Simulation summary

Dy$_{6}$IrO$_{12}$ (space group R$\bar{3}$, no. 148) by r2SCAN+rVV10 (remark: 4f moments left out; the magnetic order is undecided) => magnetic moment 3.00 μB/formula unit
ZrAuGa (space group P63/mmc) by r²SCAN => total spin moment 0.00 μB/formula unit
La$_{2}$FeIr$_{4}$Ge$_{3}$ (space group P$\bar{4}$m2, no. 115) by HSE06 (remark: not the ground state) => magnetic moment per formula unit 2.9 μB
PuCoC$_{2}$ (space group Amm2, no. 38) by r²SCAN (remark: other calculations of this phase find no net moment) => magnetic moment 4.80 μB/formula unit
AuRuO$_{2}$ (space group R$\bar{3}$m, no. 166) by r²SCAN => net moment 1.0 μB/formula unit
Sr$_{6}$PdAu$_{2}$ (space group Pnnm, no. 58) by r²SCAN => total spin moment per formula unit 0.00 μB
Li$_{2}$ZnSnSe$_{2}$S$_{2}$ (space group Pc, no. 7) by r²SCAN => net magnetic moment 0.00 μB per formula unit
CaFe$_{3}$Ti$_{4}$O$_{12}$ (space group Im$\bar{3}$, no. 204) by r²SCAN => net magnetic moment 0.00 μB per formula unit
Pt6NiBi (space group P4/mmm) by AM05 (remark: another spin order may be lower) => net magnetic moment 1.21 μB per formula unit
Tl$_{2}$HgGeSe$_{4}$ (space group I$\bar{4}$2m, no. 121) by r2SCAN+rVV10 => net moment per formula unit 0.00 μB
Ba$_{5}$Ga$_{2}$Bi (space group I4/mcm, no. 140) by r²SCAN (remark: the magnetic order is undecided) => net moment 2.26 μB/formula unit
Y$_{2}$Ge$_{3}$Cl$_{12}$ (space group P$\bar{3}$, no. 147) by r2SCAN+D4 => total magnetic moment 0.00 μB per formula unit
MgCuO2 (magnesium copper oxide) (space group R-3m, No. 166) by LDA (remark: another spin order may be lower) => magnetic moment 1.00 μB/formula unit
FeMo3O6 (space group Iba2) by r2SCAN+U (remark: the magnetic order is undecided) => magnetic moment per formula unit 0.00 μB
HfS2 (space group P63mc) by r2SCAN+D4 => total magnetic moment 0.00 μB per formula unit
Co$_{4}$Fe$_{3}$Pd (space group P$\bar{6}$m2, no. 187) by rSCAN (remark: another spin order may be lower) => net magnetic moment 15.88 μB/formula unit